Simulation summary

According to PBEsol, PdSi₉ [R3̄m, rhombohedral] has a magnetic moment of 0.00 μB/formula unit.

According to r2SCAN, Rh3Zn2Ge [P4/nmm] has a net moment per formula unit of 0.00 μB.

At the r2SCAN level, Cu₂Si₂As₂SeS [Pm, monoclinic] shows a net moment per formula unit of 0.00 μB.

According to r2SCAN, AlW [P4/nmm, tetragonal] has a net moment of 0.00 μB per formula unit.

According to PBE, GaHgPt₄Mn₂ [Cmmm, orthorhombic] has a magnetic moment of 0.00 μB per formula unit.

At the revTPSS level, half-Heusler CoTiSb shows a net magnetic moment of 0.00 μB/formula unit.

At the r2SCAN level, In₂Rh₂Lu [I4/mmm, tetragonal] shows a total spin moment of 0.00 μB/formula unit.

At the r2SCAN level, Ag2SiO3 [P212121] shows a magnetic moment of 0.00 μB per formula unit.

According to r2SCAN, NaY11C6 [Cm] (remark: the magnetic order is undecided) has a net magnetic moment of 2.78 μB per formula unit.

According to r2SCAN+U, Ti₇NiO₁₆ [P2₁/m, monoclinic] has a net magnetic moment per formula unit of 0.00 μB.

At the r2SCAN level, Ni₇Pt₃Fe₂ [C2/m, monoclinic] (remark: another spin order may be lower) shows a magnetic moment of 13.17 μB/formula unit.

At the r2SCAN+rVV10 level, CsScS₂O₈ [P3̄m1, trigonal] shows a total magnetic moment per formula unit of 0.00 μB.

According to r2SCAN, GaTb₃Ca₂Si₂ [Cmcm, orthorhombic] (remark: 4f moments left out; the magnetic order is undecided) has a total magnetic moment of 0.1 μB per formula unit.

At the r2SCAN level, ZrTa2C3 [C2/m] shows a net moment of 0.00 μB per formula unit.

According to PBE, Sn₂K₂O₃ [I2₁3, cubic] has a total spin moment of 0.00 μB per formula unit.

At the r2SCAN level, Sn₁₃Fe₂ [P1̄, triclinic] shows a magnetic moment per formula unit of 0.00 μB.

At the HSE06 level, TiVNbHfO₈ [Pmmm, orthorhombic] (remark: another spin order may be lower) shows a net magnetic moment of 1.89 μB/formula unit.

At the vdW-DF-cx level, spinel CuGa2O4 [Fd-3m] (remark: not the ground state) shows a net magnetic moment of 0.00 μB/formula unit.

According to r2SCAN, Nb4MnFe5Al2 [Amm2] (remark: another spin order may be lower) has a total spin moment per formula unit of 9.22 μB.

At the PBEsol level, Bi24Nb2O41 [P222] shows a total spin moment of 0.00 μB/formula unit.

According to r2SCAN, In₂SeS₂ [P3̄m1, trigonal] has a magnetic moment of 0.00 μB/formula unit.

According to r2SCAN, Al₃Mn₄Ti₂ [I4/mmm, tetragonal] has a magnetic moment of 0.00 μB per formula unit.

According to r2SCAN+rVV10, Au₅CsTe₃ [P2₁/m, monoclinic] has a net moment of 0.00 μB/formula unit.

At the r2SCAN level, MnNaP [P4/nmm, tetragonal] shows a magnetic moment per formula unit of 0.00 μB.

At the r2SCAN+rVV10 level, Rb₁₂AlGe₄NbS₁₈ [Cm, monoclinic] shows a magnetic moment per formula unit of 0.00 μB.

At the r2SCAN level, TiAg₂O₃ [Fddd, orthorhombic] shows a total magnetic moment of 0.00 μB/formula unit.

According to r2SCAN, Be₂Si₈C₉ [P3m1, trigonal] has a net moment of 0.00 μB per formula unit.

According to PBE, BeC₂N₂ [P4̄3m, cubic] has a net moment per formula unit of 0.00 μB.

According to WC, PdPtFe₂ [Pmmm, orthorhombic] (remark: another spin order may be lower) has a net moment of 6.45 μB/formula unit.

According to r2SCAN+rVV10, PtHfS4 [R-3m] has a net moment of 0.00 μB/formula unit.

According to r2SCAN+SOC, Pt₄Mn [I4/m, tetragonal] (remark: not the ground state) has a net moment of 5.0 μB/formula unit.

According to r2SCAN, Mo₂HgSe₄ [P3̄m1, trigonal] has a magnetic moment of 0.00 μB per formula unit.